DFT results

Rb2SiF6 (Fm-3m) by DFT-PBE -> electron effective mass 0.54 m_0
rock-salt CaS (Fm-3m) by revPBE -> electron effective mass 0.45 m_0
SrCaCdO3 (C2/m) by DFT-r2SCAN -> electron effective mass 0.35 m_0
Te1 Zn1 by mBJ -> electron effective mass 0.17 m_0; vs experimental value: electron mass = 0.12 m_e (average weighted mass)